First-principles data

formula  symmetry  theory  result
MgSiO₂(OH)₂  Pm  DFT-r2SCAN  unit cell volume (8 atoms) 57.76 Å³; volume per atom 7.220 Å³
Ti₅Co₄Al  P4/mmm  r2SCAN+rVV10  unit cell volume 137.9 Å³; number of formula units Z 1
HgZnSe2  P3m1  DFT-r2SCAN  unit cell volume 417.0 Å³; number of formula units Z 4
MgB₂C₂  Pnnm  r2SCAN+rVV10  unit cell volume 91.30 Å³; number of formula units Z 2; volume per atom 9.130 Å³
α-Sn  Fd-3m  MACE-MPA-0 (machine-learned potential)  unit cell volume 286.4 Å³; number of atoms in the cell 8
ZrPtCd₂  F-43m  DFT-HSE06  unit cell volume 301.3 Å³; number of formula units Z 4
AuSnSb  P3m1  DFT-r2SCAN  unit cell volume (3 atoms) 75.02 Å³
CoMnSe₃  Pmn2₁  r2SCAN+rVV10  unit cell volume (80 atoms) 1484 Å³; volume per atom 18.55 Å³
orthorhombic perovskite YGaO₃  -  DFT-r2SCAN  unit cell volume 219.5 Å³; number of atoms in the cell 20
K₃LuNb₂O₈  P-3m1  SevenNet-0 (machine-learned potential)  unit cell volume 253.2 Å³; number of atoms in the cell 14; volume per atom 18.08 Å³
Mo₃Mg  Pm-3n  DFT-PBEsol  unit cell volume 124.0 Å³; number of atoms in the cell 8
ordered Mg₀.₅Zn₀.₅Te  Pmn2₁  r2SCAN+rVV10  unit cell volume 245.4 Å³; number of atoms in the cell 8
Ti₂MoCo₆Ni₃  R3m  DFT-r2SCAN  unit cell volume (hexagonal axes, 36 atoms) 404.4 Å³
Ag2HgSiSeTe3  Cm  DFT-PBEsol  unit cell volume (16 atoms) 464.9 Å³
HfPd4AuZn2  R-3m  PET-MAD-S 1.6 (machine-learned potential)  unit cell volume (hexagonal axes, 24 atoms) 376.0 Å³; volume per atom 15.67 Å³
NaSeH  R3m  DFT-r2SCAN  unit cell volume (hexagonal axes, 9 atoms) 174.1 Å³